DFT results

[PBE0] Cr7C3 (space group Pnma): cell volume = 434.8 Å³, number of formula units Z = 4, volume per atom = 10.87 Å³
[PET-MAD-S 1.6 (machine-learned potential)] TiNb2CN2 (space group I4/mmm): volume of the conventional unit cell (12 atoms) = 128.2 Å³
[MACE-MPA-0 (machine-learned potential)] ZrW2VC4 (space group C2/m): cell volume (Z = 2) = 171.2 Å³, volume per atom = 10.70 Å³
[PET-OMat-S (machine-learned potential)] Ca2MgNi2 (space group Immm): volume of the conventional unit cell = 209.0 Å³, number of atoms in the cell = 10
[r²SCAN+rVV10] beta-GaO(OH) (space group Pmn21): volume of the unit cell (8 atoms) = 62.40 Å³
[PBE] Ba2ZrTiO6 (space group P4/mmm): unit-cell volume (10 atoms) = 141.0 Å³
[r²SCAN] Ac3Ir (space group R3m): unit-cell volume (hexagonal axes, Z = 3) = 488.8 Å³
[r²SCAN+D3(BJ)] As2OS2 (space group Cmc21): unit-cell volume = 403.8 Å³, number of atoms in the cell = 20
[MACE-MPA-0 (machine-learned potential)] Sr2Au2Bi (space group Immm) (remark: doubtful: it relaxed to a cell whose proportions differ from the given one's by over 8%): unit cell volume (10 atoms) = 296.2 Å³
[r²SCAN] BaYRh4 (space group F-43m): volume of the conventional unit cell = 450.2 Å³, number of formula units Z = 4, volume per atom = 18.76 Å³
[PBEsol] chalcopyrite CuInTe2: unit cell volume (16 atoms) = 473.8 Å³
[r²SCAN+rVV10] TlI (space group P63/mmc): unit cell volume = 210.1 Å³, number of atoms in the cell = 4, volume per atom = 52.52 Å³
[MACE-MPA-0 (machine-learned potential)] TiRuO3 (space group R-3) (remark: doubtful: it relaxed to a cell whose proportions differ from the given one's by over 8%): unit cell volume (hexagonal axes) = 320.0 Å³, number of formula units Z = 6
[PBEsol] In2NAs (space group P3m1): unit cell volume (Z = 1) = 84.90 Å³
[MACE-MPA-0 (machine-learned potential)] Zr2Ga (space group I4/mcm): volume of the unit cell (Z = 4) = 244.1 Å³
[PET-OMat-S (machine-learned potential)] IrRh (space group Pmmm): cell volume V = 85.60 Å³, number of atoms in the cell = 6
[r²SCAN] Ru4Pd4Sb3As (space group P-43m): volume of the unit cell = 214.0 Å³, number of atoms in the cell = 12
[rev-vdW-DF2] MoI2 (space group Cmce): unit cell volume (Z = 24) = 2511 Å³
[PBEsol] ZnTi2O4 (space group Cmcm): volume of the unit cell (28 atoms) = 272.5 Å³
[r²SCAN+rVV10] CoPd2Te2 (space group Ibam): volume of the conventional unit cell (20 atoms) = 360.6 Å³, volume per atom = 18.03 Å³
[r²SCAN+D3(BJ)] hcp Cd (space group P63/mmc): unit cell volume = 42.83 Å³, number of atoms in the cell = 2, volume per atom = 21.41 Å³
[r²SCAN+rVV10] Na3Ba2PaS6 (space group C2/m): unit cell volume (24 atoms) = 637.4 Å³
[PET-OMat-S (machine-learned potential)] LaPt5As (space group P4/mmm): volume of the unit cell = 127.9 Å³, number of formula units Z = 1
[LDA] CsCl-type MgRh (space group Pm-3m): unit cell volume (2 atoms) = 28.43 Å³